Calculated properties

Within r2SCAN+rVV10, trigonal SrInPuBr₆ in #163 is found to have a magnitude of the Pu spin magnetic moment with spin-orbit coupling of 4.64 Bohr magnetons and a net μ_spin (SOC) of 4.86 μB per formula unit.

Within r2SCAN meta-GGA, orthorhombic NaNiUS₃ in #63 is found to have a magnitude of the Ni spin magnetic moment with spin-orbit coupling of 0.64 Bohr magnetons, a magnitude of the U spin magnetic moment with spin-orbit coupling of 1.57 Bohr magnetons and a net μ_spin (SOC) of 0.91 μB per formula unit.

tetragonal EuPt₂H₆ in #123 was studied in r2SCAN meta-GGA, where its magnitude of the Eu spin magnetic moment with spin-orbit coupling equals 6.58 Bohr magnetons.

Within r2SCAN+U+rVV10, monoclinic MnSn₅Cl₁₂ in #12 is found to have a magnitude of the Mn spin magnetic moment with spin-orbit coupling of 4.52 Bohr magnetons and a net μ_spin (SOC) of 5.00 μB per formula unit.

monoclinic K₂TlUCl₆ in #12 was studied in r2SCAN+U, where its magnitude of the U spin magnetic moment with spin-orbit coupling equals 2.59 Bohr magnetons and its net μ_spin (SOC) equals 2.90 μB per formula unit.

CrTi3Sb2(PO4)6 in P1 was studied in r2SCAN+U, where its magnitude of the Cr spin magnetic moment with spin-orbit coupling equals 2.35 Bohr magnetons and its net μ_spin (SOC) equals 1.98 μB per formula unit.

Within r2SCAN+rVV10, cubic C₈H₂₄Cl₆N₂Re in #225 is found to have a magnitude of the Re spin magnetic moment with spin-orbit coupling of 1.79 Bohr magnetons and a net μ_spin (SOC) of 2.94 μB per formula unit.

cubic Cm₂Sn₂O₇ in #227 was studied in r2SCAN meta-GGA, where its magnitude of the Cm spin magnetic moment with spin-orbit coupling equals 6.17 Bohr magnetons.

Within r2SCAN meta-GGA, tetragonal Mo₂CrPtN in #123 is found to have a magnitude of the Cr spin magnetic moment with spin-orbit coupling of 2.20 Bohr magnetons.

Within r2SCAN+rVV10, monoclinic Cs₂Bi₂PaTe₆ in #12 is found to have a magnitude of the Pa spin magnetic moment with spin-orbit coupling of 0.98 Bohr magnetons.

Within r2SCAN meta-GGA, tetragonal MnNi₁₂Sn₃ in #123 is found to have a magnitude of the Mn spin magnetic moment with spin-orbit coupling of 3.60 Bohr magnetons and a net μ_spin (SOC) of 6.76 μB per formula unit.

orthorhombic Pu₂O(AsO₄)₂ in #20 was studied in r2SCAN+U, where its magnitude of the Pu spin magnetic moment with spin-orbit coupling equals 3.27 Bohr magnetons and its net μ_spin (SOC) equals 7.69 μB per formula unit.

trigonal CaPtNpO₆ in #163 was studied in r2SCAN meta-GGA, where its magnitude of the Np spin magnetic moment with spin-orbit coupling equals 0.97 Bohr magnetons and its net μ_spin (SOC) equals 0.94 μB per formula unit.

Within r2SCAN meta-GGA, Fe2Co3Ir4 in C2/m is found to have a magnitude of the Fe spin magnetic moment with spin-orbit coupling of 3.15 Bohr magnetons and a net μ_spin (SOC) of 12.44 μB per formula unit.

Within r2SCAN+U+rVV10, cubic Cs₂AgCrI₆ in #225 is found to have a magnitude of the Cr spin magnetic moment with spin-orbit coupling of 3.36 Bohr magnetons.

Within r2SCAN meta-GGA, orthorhombic UPdSi in #62 is found to have a magnitude of the U spin magnetic moment with spin-orbit coupling of 2.13 Bohr magnetons.

Within r2SCAN meta-GGA, orthorhombic Nb₆VW₅ in #71 is found to have a magnitude of the V spin magnetic moment with spin-orbit coupling of 1.49 Bohr magnetons.

Within r2SCAN meta-GGA, AgCu2TeO6 in C2/c is found to have a magnitude of the Ag spin magnetic moment with spin-orbit coupling of 0.30 Bohr magnetons and a magnitude of the Cu spin magnetic moment with spin-orbit coupling of 0.65 Bohr magnetons.

tetragonal Hf₂CrRh in #123 was studied in r2SCAN meta-GGA, where its magnitude of the Hf spin magnetic moment with spin-orbit coupling equals 0.17 Bohr magnetons, its magnitude of the Cr spin magnetic moment with spin-orbit coupling equals 1.69 Bohr magnetons and its net μ_spin (SOC) equals 1.07 μB per formula unit.

trigonal MnSn₂I₆ in #162 was studied in r2SCAN+U+rVV10, where its magnitude of the Mn spin magnetic moment with spin-orbit coupling equals 4.64 Bohr magnetons.

rhombohedral Sr₂LaIrO₆ in #148 was studied in r2SCAN meta-GGA, where its magnitude of the Ir spin magnetic moment with spin-orbit coupling equals 0.76 Bohr magnetons and its net μ_spin (SOC) equals 1.74 μB per formula unit.

Within r2SCAN meta-GGA, monoclinic LiGdYbS₃ in #12 is found to have a magnitude of the Gd spin magnetic moment with spin-orbit coupling of 6.95 Bohr magnetons and a net μ_spin (SOC) of 0.06 μB per formula unit.

hexagonal VCo₄Pt in #191 was studied in r2SCAN meta-GGA, where its magnitude of the V spin magnetic moment with spin-orbit coupling equals 1.61 Bohr magnetons, its magnitude of the Co spin magnetic moment with spin-orbit coupling equals 1.83 Bohr magnetons, its magnitude of the Pt spin magnetic moment with spin-orbit coupling equals 0.16 Bohr magnetons and its net μ_spin (SOC) equals 5.18 μB per formula unit.

Within r2SCAN+U+rVV10, tetragonal Fr₂MnBr₅ in #107 is found to have a magnitude of the Mn spin magnetic moment with spin-orbit coupling of 3.98 Bohr magnetons and a net μ_spin (SOC) of 4.01 μB per formula unit.

Within r2SCAN+rVV10, LaPuNIBr2 in C2/m is found to have a magnitude of the Pu spin magnetic moment with spin-orbit coupling of 3.99 Bohr magnetons.

Within r2SCAN+rVV10, SrScSb in P4/nmm is found to have a magnitude of the Sc spin magnetic moment with spin-orbit coupling of 0.79 Bohr magnetons and a net μ_spin (SOC) of 1.72 μB per formula unit.

trigonal KLiNpBr₆ in #163 was studied in r2SCAN+U, where its magnitude of the Np spin magnetic moment with spin-orbit coupling equals 2.84 Bohr magnetons and its net μ_spin (SOC) equals 2.88 μB per formula unit.

hexagonal K₃MgIr₂O₉ in #194 was studied in r2SCAN meta-GGA, where its magnitude of the Ir spin magnetic moment with spin-orbit coupling equals 0.65 Bohr magnetons.

Within r2SCAN meta-GGA, Ce2Ni3OsSi4 in P-4m2 is found to have a magnitude of the Ce spin magnetic moment with spin-orbit coupling of 0.55 Bohr magnetons.

rhombohedral AcCr₄Se₈ in #166 was studied in r2SCAN+rVV10, where its magnitude of the Cr spin magnetic moment with spin-orbit coupling equals 2.88 Bohr magnetons, its magnitude of the Se spin magnetic moment with spin-orbit coupling equals 0.14 Bohr magnetons and its net μ_spin (SOC) equals 11.16 μB per formula unit.

monoclinic RbAuUSe₂S in #12 was studied in r2SCAN+rVV10, where its magnitude of the U spin magnetic moment with spin-orbit coupling equals 1.85 Bohr magnetons.

Within r2SCAN+rVV10, tetragonal CsKEu₂Sb₂ in #99 is found to have a magnitude of the Eu spin magnetic moment with spin-orbit coupling of 6.88 Bohr magnetons and a net μ_spin (SOC) of 13.96 μB per formula unit.